When Sr<sub>2</sub>PdLi (P4/mmm) is calculated with AM05, the cell volume V (Z = 1) is 120.8 Å³.